{"formula": "Y4Ru2Zn", "sg": "R-3m", "xc": "r²SCAN", "E_hull [meV atom⁻¹]": 55, "cohesive energy per atom [eV per atom]": 4.67, "DOS(E_F) [per eV per atom]": 0.63, "bare Sommerfeld coefficient [mJ/(mol K²)]": 10.43, "calculated density [g cm⁻³]": 6.49}